Simulation summary

Q: What does DFT (r2SCAN) give for CaP5 in P21/m?
A: The nearest-neighbour spacing d(P–P) is 2.13 Å and the minimum calcium–phosphorus bond distance d_min is 2.92 Å.

Task: estimate the r²SCAN+U result for K₂LiVF₆ in Fm3̄m.
Answer: minimum vanadium–fluorine bond distance d_min 1.94 Å, minimum lithium–fluorine bond distance d_min 2.05 Å and minimum potassium–fluorine bond distance d_min 2.83 Å